Simulation summary

Nb3TaN4 (C2/m, no. 12)
functional: r2SCAN meta-GGA
unit cell volume: 172.8 Å³
number of formula units Z: 2

Y2ScN3 (P-3m1)
functional: r2SCAN meta-GGA
volume of the conventional unit cell: 81.36 Å³
number of atoms in the cell: 6

Na2BrI (R-3m, no. 166)
functional: MS0
volume of the unit cell (hexagonal axes): 355.8 Å³
number of formula units Z: 3
volume per atom: 29.65 Å³

Li2Pd(OH)6·2H2O (P21/c)
functional: r²SCAN+rVV10
volume of the unit cell (42 atoms): 312.5 Å³
volume per atom: 7.440 Å³

Bi4Ra4RbCs3Te4O24 (P-42m, no. 111)
functional: r2SCAN meta-GGA
unit cell volume (40 atoms): 640.8 Å³

NbO (Pm-3m, no. 221)
functional: r2SCAN meta-GGA
unit cell volume: 75.00 Å³
number of atoms in the cell: 6

Ge3N4 (I-43d, no. 220)
functional: DFT (PBE)
unit cell volume (28 atoms): 328.2 Å³

Cd2SSe (R-3m)
functional: DFT (PBEsol)
unit cell volume (hexagonal axes, 12 atoms): 253.0 Å³

HgCu2GeTeS3 (Cm, no. 8)
functional: r2SCAN meta-GGA
cell volume: 350.7 Å³
number of atoms in the cell: 16

ZnSn2O3 (P-3m1, no. 164)
functional: r2SCAN meta-GGA
cell volume V (6 atoms): 82.73 Å³

CuF2·2H2O (C2/m, no. 12)
functional: r²SCAN+rVV10
volume of the unit cell (18 atoms): 144.9 Å³

PtPdCoV (I-4m2, no. 119)
functional: r2SCAN meta-GGA
unit cell volume: 109.8 Å³
number of formula units Z: 2
volume per atom: 13.72 Å³

Pb2ZrTiO6 (P4mm)
functional: r2SCAN meta-GGA
unit cell volume: 137.7 Å³
number of atoms in the cell: 10

FeNaO6I (P312, no. 149)
functional: LDA+U
volume of the unit cell (Z = 1): 106.2 Å³

Al3LuO6 (R3, no. 146)
functional: DFT (PBEsol)
conventional cell volume (hexagonal axes, 30 atoms): 286.1 Å³

YSr3Te4 (Cmmm, no. 65)
functional: r²SCAN+rVV10
unit cell volume (16 atoms): 550.1 Å³